Simulation summary

We ran r2SCAN+rVV10, corrected for spin-orbit coupling on NaBa4Sb3O12 [Im-3m, no. 229] and found that its E_form is -2.45 eV/atom.
We ran r2SCAN with HSE06 band edges on a Fe3Si/ZnS(110) Schottky junction (remark: this method failed a lab check: a barrier's change between two contacts on one III–V crystal; this method failed a lab check: a barrier's change between two nitrides or other such compounds on Si or Ge) and found that its Φ_Bn is 1.95 eV and its Φ_Bp is 1.41 eV.
When Fe7Co8Te2 [P4mm, no. 99] is calculated with DFT (r2SCAN) (remark: the magnetic order is undecided), the total magnetic moment per atom is 0.00 μ_B/atom.
When BaMg12(1 0 1) [I4/mmm, no. 139] (Mg termination above 4 Mg) is calculated with DFT (r2SCAN), the work function φ is 3.72 eV.
When YZrAg4 [P4/mmm, no. 123] is calculated with DFT (r2SCAN), the mean Bader basin volume V_Bader of Y is 15.5 Å3, the mean Bader basin volume V_Bader of Zr is 15.7 Å3 and the mean Bader basin volume V_Bader of Ag is 22.2 Å3.
When Sr2NiGa [R3m] is calculated with r2SCAN+rVV10, the V/N is 31.4 Å3/atom.
When WOI2 [Pmmn] is calculated with PET-MAD, harmonic, on a structure that the potential relaxed and DFT didn't, the frequency of the softest zone-centre optic mode with a machine-learning interatomic potential (negative when imaginary) is 14 cm^-1, the maximum phonon frequency at Γ from a machine-learned interatomic potential (no NAC) is 490 cm^-1, the lowest cell-doubling zone-boundary phonon frequency (MLIP, imaginary modes shown as negative) is 9 cm^-1, the most negative phonon frequency (MLIP, 0 if no imaginary modes) is 0 cm^-1, the maximum phonon frequency (machine-learning potential) is 832 cm^-1 and the average vibrational frequency calculated with a machine-learned force field is 186 cm^-1.
When K2AuBr2Cl2 [Cmmm] (-1.5% biaxial strain in the (001) plane) is calculated with HISS+SOC, the lowest optical-branch frequency at the BZ center (negative for an imaginary mode) is 46.75 cm^-1.
When K2AgGeBr6 [P21/c, no. 14] is calculated with r2SCAN+rVV10, the E_form is -1.11 eV/atom.
We ran HISS on γ'-molybdenum monocarbide (at p = 8 GPa) and found that its average DOS within approximately ±0.2 eV of the Fermi level is 0.247 states/eV per atom.
When NaPbCl3 [Cmcm] is calculated with r2SCAN+rVV10, the energy separation between the two highest valence bands is 0.51 eV.
When ScNiPtGa [P-3m1] is calculated with DFT (r2SCAN), the Sc 3d PDOS per atom integrated over occupied states is 1.8, the mean energy of the filled scandium 3d states measured from the Fermi level is -2.39 eV, the Ni 3d PDOS per atom integrated over occupied states is 8.9, the mean energy of the filled nickel 3d states measured from the Fermi level is -1.76 eV, the Pt 5d PDOS per atom integrated over occupied states is 9.0 and the mean energy of the filled platinum 5d states measured from the Fermi level is -3.72 eV.
We ran r2SCAN with HSE06 band edges on a Cr_{Mg} center in majindeite (Mg2Mo3O8) (2b position, fractional coordinates 1/3, 2/3, 0) (remark: further charges may be stable) and found that its ZPL position for electron capture by a center of charge +2 is 1.14 eV, its relaxation energy E_rel (electron capture, initial charge +2) is 0.44 eV, its mean energy of the phonons coupled to electron capture by a center of charge +2 is 56 meV, its Huang–Rhys factor S (lower bound, electron capture, q = +2) is 7.8, its classical barrier for nonradiative electron capture in the +2 charge state is 0.29 eV and its vertical emission energy for radiative electron capture by the +2 state is 0.71 eV.
When P63/mmc Co(10-11) on I4/mmm Ca4Bi2O(001) is calculated with r2SCAN+rVV10 (remark: this method failed a lab check: work of separation), the ideal work of separation (W_sep) is 1.66 J/m².
When LaPtGaSi [Cmcm] is calculated with DFT (r2SCAN), the La 5d PDOS per atom integrated over occupied states is 2.1, the mean energy of the filled lanthanum 5d states measured from the Fermi level is -2.44 eV, the La 4f PDOS per atom integrated over occupied states is 0.2, the mean energy of the filled lanthanum 4f states measured from the Fermi level is -1.92 eV, the Pt 5d PDOS per atom integrated over occupied states is 8.9 and the mean energy of the filled platinum 5d states measured from the Fermi level is -4.32 eV.
We ran the study of a defect in DD-RSH-CAM (in r2SCAN's lattice) on a F_{i} center in BaZn2O3 [Immm, no. 71] and found that its donor level below the CBM (DD-RSH-CAM) is 3.38 eV, its defect acceptor level above the VBM (DD-RSH-CAM) is 1.66 eV and its distance of the deepest charge transition level from the closer band edge, calculated with DD-RSH-CAM is 1.66 eV.
We ran r2SCAN+rVV10 on the 119Sn Mössbauer spectrum of LaSnS [P4/nmm] and found that its Sn isomer shift relative to CaSnO3 or SnO2 is 2.12 mm/s, its Mössbauer quadrupole splitting of tin is 1.68 mm/s, its V_zz at the Sn nucleus is -20.2 ×10²¹ V/m² and its Sn-site field-gradient asymmetry parameter is 0.00.
When Mg2InGa6 [Immm, no. 71] is calculated with DFT (r2SCAN), the unsigned quadrupole coupling constant (QCC) of In is 136 MHz and the highest In NQR frequency is 21.5 MHz.
We ran r2SCAN with HSE06 band edges on a H_{i} center in HgPbP14 [Pnma, no. 62] and found that its zero-phonon line for hole capture in charge state -1 is 1.19 eV, its lattice reorganization energy λ (h⁺ capture, initial q = -1) is 0.47 eV, its average phonon energy ⟨ħω⟩ for hole trapping at a defect of charge -1 is 56 meV, its classical barrier height E_b for nonradiative h⁺ capture at q = -1 is 0.27 eV, its emission peak energy for radiative hole capture in charge state -1 is 0.72 eV and its PL FWHM (300 K, hole capture, initial charge -1) is 0.43 eV.
When VRe2O9 [Cmc21, no. 36] is calculated with r2SCAN+U+rVV10, the total magnetic moment per atom is 0.00 μ_B/atom.
We ran DFT (r2SCAN) on LiVB3 [R-3m, no. 166] and found that its V/N is 9.4 Å3/atom.
We ran hybrid DFT (HSE06) on a substitutionally disordered alloy of LaRh0.75Lu0.25O3 [Pnma, no. 62] and found that its computed energy gap including spin-orbit interaction is 2.38 eV, its computed bowing parameter b of the energy gap is 4.24 eV and its E_g bowing b including spin-orbit effects is 4.02 eV.
When ordered Sr0.5Ca0.5RhSi [P4mm, no. 99] is calculated with DFT (r2SCAN), the N_4d(E_F) of Sr in states/(eV·Sr atom) is 0.64, the N_3d(E_F) of Ca in states/(eV·Ca atom) is 0.46, the N_4d(E_F) of Rh in states/(eV·Rh atom) is 0.25 and the N_3p(E_F) of Si in states/(eV·Si atom) is 0.29.
We ran DFT (r2SCAN) on magnesite (magnesium carbonate) and found that its computed direct gap E_g^dir is 6.42 eV.
When mobile holes (h⁺) in RbC4N5 [P21/c, no. 14] is calculated with r2SCAN + SOC (remark: The holes are so heavy that they may hop rather than move in bands, which the calculation assumes), the (S²σ/τ)_max at T = 300 K is 1.9 ×10¹⁰ W/(m K² s) and the (S²σ/τ)_max at T = 600 K is 1.6 ×10¹⁰ W/(m K² s).
When zinc germanium diphosphide [P-4m2, no. 115] is calculated with DFT (r2SCAN), the maximum polar-mode LO frequency ω_LO is 399 cm^-1.
When Cs2Al(NO3)5 [P3121, no. 152] is calculated with DFT (r2SCAN), the V_zz at the Al nucleus is 0.57 ×10²¹ V/m², the Al-site field-gradient asymmetry parameter is 0.62, the unsigned quadrupole coupling constant (QCC) of Al is 2.01 MHz and the highest Al NQR frequency is 0.565 MHz.
When Y6Rh5Ir [Cmmm, no. 65] is calculated with DFT (r2SCAN), the density of states at the Fermi energy including spin-orbit interaction is 0.38 per eV per atom and the atomisation energy per atom including spin-orbit effects is 5.64 eV/atom.
We ran DFT (r2SCAN) on BaZn2GaAl [I-4m2] and found that its V_zz at the Al nucleus is -2.05 ×10²¹ V/m², its Al-site field-gradient asymmetry parameter is 0.00, its unsigned quadrupole coupling constant (QCC) of Al is 7.27 MHz and its highest Al NQR frequency is 2.18 MHz.
We ran DFT (r2SCAN) on Sc2Mg2Zr [I4/mmm, no. 139] and found that its compression modulus is 56 GPa.
When K4Ba4AsP3 [P-43m] is calculated with DFT (PBEsol), the optical anisotropy Δn (n_e − n_o) is 0.000.
We ran r2SCAN + SOC on holes in β-GaS [P63/mmc] and found that its (S²σ/τ)_max at T = 300 K is 7.7 ×10¹⁰ W/(m K² s) and its (S²σ/τ)_max at T = 600 K is 17 ×10¹⁰ W/(m K² s).